With PBEsol, we obtain for cubic ordered Mg0.25Hg0.75Te [P-43m] (remark: doubtful: two programs disagree under PBEsol) a directionally averaged linear coefficient of thermal expansion (CTE) at 300 K of 4.016 ppm/K. Calculations on tetragonal Ti2N2O [I4/mmm] with PBEsol (remark: doubtful: two programs disagree under PBEsol) yield a directionally averaged linear coefficient of thermal expansion (CTE) at 300 K of 1.475 ppm/K.